Computed values

BaCoPdSb2 (P4/nmm)
functional: DFT (r2SCAN)
energy above hull: 124 meV/atom
cohesive energy: 3.79 eV/atom
states at Fermi level: 0.44 per eV per atom
unenhanced Sommerfeld coefficient: 5.15 mJ/(mol K²)
density: 7.53 g/cm³
formation energy with spin-orbit coupling: -0.598 eV/atom

orthorhombic HgC4N2H4Cl2 (Imma)
functional: r²SCAN+rVV10
vibrational entropy (50 K): 43 J/(mol K)
vibrational entropy (100 K): 99 J/(mol K)
vibrational entropy (200 K): 179 J/(mol K)
vibrational entropy (298 K): 237 J/(mol K)
vibrational entropy (600 K): 372 J/(mol K)
vibrational entropy (1000 K): 499 J/(mol K)

orthorhombic Y2AlSn (Amm2)
functional: DFT (r2SCAN)
energy above hull: 54 meV/atom
cohesive energy: 4.48 eV/atom
states at Fermi level: 0.64 per eV per atom
unenhanced Sommerfeld coefficient: 6.00 mJ/(mol K²)
density: 5.09 g/cm³
formation energy with spin-orbit coupling: -0.712 eV/atom

orthorhombic Ta3Ru2Pt (Cmmm)
functional: DFT (r2SCAN)
energy above hull: 97 meV/atom
cohesive energy: 7.44 eV/atom
states at Fermi level: 0.79 per eV per atom
unenhanced Sommerfeld coefficient: 11.16 mJ/(mol K²)
density: 16.33 g/cm³
formation energy with spin-orbit coupling: -0.422 eV/atom

Mn3NiPt4 (I4/mmm)
functional: DFT (r2SCAN)
energy above hull: 0.0 meV/atom
cohesive energy: 5.25 eV/atom
states at Fermi level: 0.40 per eV per atom
unenhanced Sommerfeld coefficient: 7.52 mJ/(mol K²)
density: 14.61 g/cm³
formation energy with spin-orbit coupling: -0.593 eV/atom

NbAg5 (P4/mmm)
functional: PBEsol+DMFT
electronic heat capacity coefficient γ: 7.698 mJ/(mol K²)

monoclinic Ce4N2S3 (C2/m)
functional: DFT (r2SCAN)
energy above hull: 0.0 meV/atom
cohesive energy: 5.98 eV/atom
states at Fermi level: 0.65 per eV per atom
unenhanced Sommerfeld coefficient: 13.86 mJ/(mol K²)
density: 5.31 g/cm³

OsSb2 (Pnnm)
functional: a learned potential, quasi-harmonic to first order, at constant pressure, on a structure that the potential relaxed and DFT didn't
heat capacity at constant pressure at 300 K by a learned potential: 71.7 J/(mol K)